First-principles data

| formula | symmetry | system | functional | result |
|---|---|---|---|---|
| AlGaO6Te | P42nm | temp. 300 K | r2SCAN meta-GGA | lattice heat conductivity 24 W/m-K; kL (no isotope scattering) 24 W/m-K; lattice thermal conductivity κL for 100 nm grains 12 W/m-K; phonon thermal diffusivity Dph 8.3 mm²/s; volumetric specific heat at constant volume 2.85 MJ/(m³ K); specific-heat-weighted anharmonic phonon linewidth in percent of frequency 0.85 |
| Ta4BC | P2/m | - | r2SCAN meta-GGA | ΔEf -0.6 eV per atom |